Simulation summary

## K8BaTe6 (space group I-42m)
r2SCAN+rVV10 results
states at the Fermi level per eV per atom of its element (Ba 5d): 0.13
states at the Fermi level per eV per atom of its element (Te 5s): 0.005
states at the Fermi level per eV per atom of its element (Te 5p): 0.69